ZnCH2F4 [F-43m]
functional: r2SCAN meta-GGA
net moment: 0.00 μB per formula unit

orthorhombic NbO4V [Pmn21]
functional: PBE+U
remark: another spin order may be lower
magnetic moment: 1.98 μB per formula unit

orthorhombic B6CeFeMn [Imm2]
functional: r2SCAN meta-GGA
magnetic moment per formula unit: 0.00 μB

tetragonal F6Mn7O4 [I-4m2]
functional: r2SCAN+U
remark: the magnetic order is undecided
net magnetic moment: 0.00 μB/formula unit

MgPd2Al2 [P-3m1]
functional: r2SCAN meta-GGA
total spin moment: 0.00 μB/formula unit

rhombohedral Co2Ni2Pd [R-3m]
functional: r2SCAN meta-GGA
remark: another spin order may be lower
magnetic moment per formula unit: 5.54 μB

orthorhombic FMoO2 [Imma]
functional: r2SCAN meta-GGA
net magnetic moment per formula unit: 0.00 μB

Fe2CoPdNi4 [Pmmm]
functional: optB88-vdW
remark: another spin order may be lower
total magnetic moment per formula unit: 10.06 μB